Simulation summary

* monoclinic Sr2Pd2Ag (C2/c, #15): r2SCAN unit cell volume 487.8 Å³, number of formula units Z 4
* rhombohedral K4BeAs2 (R-3m, #166): HSE06 unit cell volume (hexagonal axes) 724.3 Å³, number of formula units Z 3, volume per atom 34.49 Å³
* orthorhombic K2CrO3 (Cmc21, #36): r2SCAN+U unit cell volume (24 atoms) 435.8 Å³, volume per atom 18.16 Å³
* tetragonal TaCuGeSi (P4/nmm, #129): MS-B86bl unit cell volume 115.2 Å³, number of atoms in the cell 8, volume per atom 14.40 Å³